First-principles data

Q: What does DFT-r2SCAN give for silica [C2/m]?
A: The cell volume is 146.9 Å³ and the number of atoms in the cell is 18.

Q: What does DFT-PBE give for InAl5P6 [Cm]?
A: The cell volume is 520.4 Å³ and the number of atoms in the cell is 24.